{"compound": "RbKSiSe3", "space_group": "C2/m", "method": "r²SCAN+rVV10", "Bader volume averaged over Rb sites [Å3]": 29.5, "Bader volume averaged over K sites [Å3]": 22.2, "Bader volume averaged over Si sites [Å3]": 8.6, "Bader volume averaged over Se sites [Å3]": 42.5}